We ran SevenNet-0 (machine-learned potential) on CdZn3O4 (Cm) and found that its unit cell volume is 215.7 Å³, its number of formula units Z is 2 and its volume per atom is 13.48 Å³.